Calculated properties

compound & symmetry & case & theory & remark & result \\
\hline
Nb3SiC & Cmcm, no. 63 & - & r²SCAN+rVV10 & - & heat of formation -0.7 eV atom⁻¹ \\
CrMnFeGe & F-43m, no. 216 & - & r2SCAN & - & small-sphere absorption in water over the 400–700 nm range 7.5 μm²/μm³; small-sphere absorption in water over the 700–1350 nm range 3.9 μm²/μm³ \\
SrSc4Si5O17 & P21/m, no. 11 & calculated at 600 K & r2SCAN & - & third-order anharmonic force in classically sampled thermal configurations as a percent of the harmonic force 19; percentage share of four-phonon interactions in the scattering of heat-conducting phonons 15; coherences' conductivity κ_C as a percentage of total lattice thermal conductivity 40 \\
a-IZO (In:Zn = 78:22) & - & - & r²SCAN+rVV10 & a learned potential made the glass; this method failed its lab check; its conductivities tend to be low & κ_AF at room temperature 0.802 W m⁻¹ K⁻¹; α(300 K) 0.316 mm²/s \\
HgZnCdSe3 & Cc, no. 9 & [010] axis strained uniaxially by -2% & PET-OMat-S (machine-learned potential) & - & strain-induced change in total energy 1.761 meV atom⁻¹; stress along the uniaxial loading direction (positive for tension) -1.021 GPa \\
LiNd2HO3 & Immm & - & r2SCAN & - & Li–H nearest-neighbor distance 1.74 angstrom; Li–O nearest-neighbor distance 1.84 angstrom; Nd–O nearest-neighbor distance 2.38 angstrom \\
SrMnPdAs2 & I-4m2, no. 119 & - & r2SCAN & - & heat of formation -0.8 eV atom⁻¹ \\
BaSrHfSnO6 & F-43m, no. 216 & - & r²SCAN+rVV10 & - & density 7.40 g/cm^3; formation energy ΔE_cp relative to the most competing phases 19 meV atom⁻¹; cohesive energy (E_coh) 6.28 eV atom⁻¹ \\
Co2NbGa & Fm-3m, no. 225 & - & PBEsol & - & current-weighted average electron MFP ⟨ℓ⟩ at room temperature 6.5 nm; current spin polarization (majority spin positive) 100 % \\
Na2Co(SeO4)2·2H2O & P-1 & at 300 K & r²SCAN+U & - & third-order anharmonic force in classically sampled thermal configurations as a percent of the harmonic force 18; percentage share of four-phonon interactions in the scattering of heat-conducting phonons 23 \\
V12Fe5B2 & Cmmm, no. 65 & - & r2SCAN & - & calculated bandgap energy 0.0 eV \\
scandium(III) sulfide (Sc2S3) & Fddd, no. 70 & - & HSE06 + SOC & - & intrinsic a-axis thermopower at 900 K -371 μV K⁻¹; b-axis Seebeck coefficient α_b (undoped, T = 900 K) -331 μV K⁻¹; intrinsic S_cc(900 K) -287 μV K⁻¹ \\
La3Ag2NiGa2Sn & Amm2, no. 38 & - & PBEsol & doubtful & mixing energy relative to La3Ag2NiSn3 and La3Ag2NiGa3 in the P-62m structure -1.590 meV atom⁻¹ \\
Zr3RhPd2Al3 & P-62m, no. 189 & - & r2SCAN & - & electric field gradient V_zz at Zr 1.92 ×10²¹ V/m²; Zr-site field-gradient asymmetry parameter 0.39; size of the Zr NMR quadrupolar coupling C_Q 8.17 MHz; position of the highest-frequency peak in the zirconium NQR spectrum 2.38 MHz; electric field gradient V_zz at Rh 4.60 ×10²¹ V/m²; Rh-site field-gradient asymmetry parameter 0.00 \\
ZrPo & P63/mmc & +1.5% uniaxial strain along [1-100], other dimensions held & PET-MAD-S 1.6 (machine-learned potential) & - & frequency of the lowest Γ-point optical mode (negative values denote imaginary frequencies) 94.16 1/cm \\
CaZnGe & P-6m2 & - & r2SCAN & - & a-axis plasma energy 2.5 eV; c-axis plasma frequency 1.3 eV \\
Cu2ScSb2O4Se2 & I4/mmm, no. 139 & - & r²SCAN+rVV10 & - & Drude plasma frequency 2.06 eV; root mean square (RMS) electron velocity on the Fermi surface 3.82 ×10⁵ m/s; product of resistivity and mean free path 45.8 ×10⁻¹⁶ Ω m²; smallest intraband plasma frequency 0.60 eV; largest principal plasma frequency 2.48 eV; resistivity–mean free path product along the best axis 31.6 ×10⁻¹⁶ Ω m² \\
Te3Se & P3121, no. 152 & - & r²SCAN+rVV10 & - & V/N 32 Å3/atom \\
La3CeO4Se3 & Amm2, no. 38 & - & r2SCAN & - & electronic density of states at the Fermi level N(E_F) 0.13 per eV per atom \\
NaAuF6 & R-3, no. 148 & - & r2SCAN & - & Au–F nearest-neighbor distance 1.91 angstrom; Na–F nearest-neighbor distance 2.30 angstrom \\
Mo2RuIr5Al4 & I4/mmm, no. 139 & [100] axis strained uniaxially by +0.8% & PBEsol & - & frequency of the lowest Γ-point optical mode (negative values denote imaginary frequencies) 101.2 1/cm \\
Cs2KNiBr6 & P-3m1, no. 164 & - & r²SCAN+U+rVV10 & - & V/N 37 Å3/atom \\
Na2LiCdF6 & P21/c & - & r2SCAN & - & size of the Li NMR quadrupolar coupling C_Q 0.166 MHz; position of the highest-frequency peak in the lithium NQR spectrum 0.088 MHz; electric field gradient V_zz at Cd -8.48 ×10²¹ V/m²; Cd-site field-gradient asymmetry parameter 0.45 \\
HfRhIrPt & Pmmm, no. 47 & - & r2SCAN & - & heat of formation -1.0 eV atom⁻¹ \\
MnMoN2 & Pbcm, no. 57 & (104)-oriented surface & r2SCAN & - & surface energy σ 2.3 J m⁻² \\
ZrTi2Al5 & I4/mmm, no. 139 & Sn(Al) center (next to 8 Al and 4 Zr), 1-in-25 replacement & r2SCAN & - & N(E) within ~0.4 eV of E_F 0.483 states/eV per atom \\
ordered Cd0.75Zn0.25O & Pmn21, no. 31 & calculated at 300 K & r2SCAN & - & 50% quantile of the κ_L-weighted phonon frequency distribution for a 100 nm grain size 64 1/cm; 90% quantile of the κ_L-weighted phonon frequency distribution for a 100 nm grain size 138 1/cm \\
Cu3MoO3F3 & R3, no. 146 & - & r2SCAN & signs depend on the cell's orientation & purely electronic Pockels coefficient r33 -6.09 pm/V; purely electronic Pockels coefficient r13 1.56 pm/V; purely electronic Pockels coefficient r51 3.05 pm/V; purely electronic Pockels coefficient r22 -0.68 pm/V; purely electronic Pockels coefficient r41 0.00 pm/V; purely electronic Pockels coefficient r11 -0.17 pm/V \\
FrKNaSb & P-3m1, no. 164 & - & r²SCAN+rVV10 & - & electric field gradient V_zz at Na 1.77 ×10²¹ V/m²; Na-site field-gradient asymmetry parameter 0.00; size of the Na NMR quadrupolar coupling C_Q 4.44 MHz; position of the highest-frequency peak in the sodium NQR spectrum 2.22 MHz; electric field gradient V_zz at Sb 0.64 ×10²¹ V/m²; Sb-site field-gradient asymmetry parameter 0.00 \\
YZrNi2P2 & P63/mmc & - & phonons alone in r²SCAN, at 300 K & - & r2SCAN electron mean free path at room temperature, including any spin-orbit correction 8.7 nm; ρ_ph(300 K) 33.36 μΩ cm \\
NiP2TeO9 & Pnma, no. 62 & - & r²SCAN+U shifted to the HSE06 gap & - & threshold energy for direct absorption of 1 per micrometer 3.40 eV; calculated blueshift of the absorption onset from the bandgap 0.19 eV; threshold energy for direct absorption of 10 per micrometer 5.49 eV; coefficient of direct absorption for 589 nm light 0.00 per μm; ideal solar cell efficiency for a 0.5 μm thick absorber with direct absorption only 1.4 % \\
MnNiP2 & Pmc21, no. 26 & - & r2SCAN & - & PDOS(E_F) of manganese 3d orbitals per eV per atom of Mn 0.66; PDOS(E_F) of nickel 3d orbitals per eV per atom of Ni 0.30; PDOS(E_F) of phosphorus 3p orbitals per eV per atom of P 0.15 \\